First-principles data

* NbNi4 (space group I4/m): r2SCAN meta-GGA unit cell volume 117.5 Å³, number of formula units Z 2
* ZrSn2PtSe8 (space group C2): rVV10 unit cell volume (Z = 2) 617.0 Å³, volume per atom 25.71 Å³
* Y2NiFeO6 (space group P21/c): r²SCAN+U unit cell volume 219.6 Å³, number of atoms in the cell 20
* Li2BiNbO6 (space group R3): DFT (PBE) unit cell volume (hexagonal axes, 30 atoms) 342.2 Å³
* Ta2Cr (space group I4/mmm): DFT (PBEsol) unit cell volume 92.93 Å³, number of atoms in the cell 6
* Cs2VSbO6 (space group P2_1/m): r2SCAN meta-GGA unit cell volume 385.6 Å³, number of atoms in the cell 20
* RuAl (space group R-3m): PET-OMat-S (machine-learned potential) unit cell volume (hexagonal axes) 85.15 Å³, number of formula units Z 3, volume per atom 14.19 Å³
* In4AlAs3Sb2 (space group R3m): r2SCAN meta-GGA unit cell volume (hexagonal axes) 898.3 Å³, number of formula units Z 3
* rock salt YBi (space group Fm-3m): DFT (PBEsol) unit cell volume 242.6 Å³, number of formula units Z 4, volume per atom 30.32 Å³
* Ta2MoSe4S2 (space group P3m1): r²SCAN+rVV10 unit cell volume 193.3 Å³, number of atoms in the cell 9
* CaMg10Ag2 (space group Fmmm): r2SCAN meta-GGA unit cell volume (52 atoms) 1177 Å³
* Ba2MnO3 (space group C222_1): r²SCANh unit cell volume (48 atoms) 840.5 Å³